Simulation summary

At the GGA-PBEsol level, orthorhombic YNi2Si (Pnma, orthorhombic) shows a cell volume V of 236.2 Å³ and a number of formula units Z of 4.

According to r²SCAN, Hf2Zr2C3 (C2/c) has a volume of the unit cell of 409.6 Å³, a number of atoms in the cell of 28 and a volume per atom of 14.63 Å³.

According to PET-OMat-S+D3(BJ) (machine-learned potential), rhombohedral Na4HgP2 (R-3m, rhombohedral) has a conventional cell volume (hexagonal axes) of 526.9 Å³ and a number of atoms in the cell of 21.

According to GGA-PBEsol, orthorhombic La2FeMo3C4 (C222, orthorhombic) has a cell volume V of 288.0 Å³ and a number of formula units Z of 2.

According to r²SCAN, antiperovskite Nd3PbN (Pm-3m) has a conventional cell volume of 126.6 Å³, a number of atoms in the cell of 5 and a volume per atom of 25.33 Å³.

At the SevenNet-l3i5 (machine-learned potential) level, rutile-type ruthenia shows a cell volume V of 64.81 Å³ and a number of atoms in the cell of 6.

According to GGA-PBEsol, tetragonal LaPdGa6 (P4/mmm, tetragonal) has a unit-cell volume of 148.7 Å³ and a number of atoms in the cell of 8.

According to r²SCAN, MgPtIn (F-43m) has a unit cell volume of 252.2 Å³ and a number of formula units Z of 4.